| formula | space group | system | theory | result |
|---|---|---|---|---|
| RbK2Gd(PO4)2 | P-3m1, no. 164 | - | HSE06 | calculated least direct gap 6.70 eV |
| Li4Cu3AcF12 | Im-3, no. 204 | - | r2SCAN+U | band centre from the Fermi level (filled shells, Cu 3d) -4.08 eV; electrons per atom (filled shells, Ac 6d) 0.9; band centre from the Fermi level (filled shells, Ac 6d) -6.52 eV; electrons per atom (filled shells, Ac 5f) 0.4; band centre from the Fermi level (filled shells, Ac 5f) -6.19 eV |
| Al5GaP5As | Pmm2 | +2.25% shear strain between [001] and [010] | HSE06 | calculated smallest direct gap 2.104 eV; hole mass (harmonic mean over directions) 0.329 m_e; energy relative to the unstrained cell 2.133 meV/atom; shear stress 1.454 GPa |
| YRhAs | Pnma | - | r2SCAN | permittivity at 633 nm (ε1) 7.2; permittivity at 633 nm (ε2) 15 |